First-principles data

At the r2SCAN level, Ag3 F7 Ge1 (R3m) (-1.5% uniaxial strain along [11-20]) shows an electron effective mass m* of 0.47 m₀.
At the r2SCAN level, Ti2TaGaC2 (titanium tantalum gallium carbide) (P63/mmc) shows a bulk elastic modulus of 185 GPa.
According to r2SCAN, Ca2Sc4Bi3O2 (calcium scandium bismuth oxide) (I4/mmm) has a calculated energy gap of 0.00 eV.
According to r2SCAN, Hf2Zn2Ga (C2/m) has a resistivity–mean free path product along the worst axis of 27.7 ×10⁻¹⁶ Ω m².